DFT results

At the r2SCAN with spin–orbit coupling level, Ba₂CaCr₂O₆ (space group #139) shows a m_orb(Cr) for M ∥ c of -0.025 μ_B and an orbital magnetic moment of chromium with spins along the a axis of -0.028 μ_B.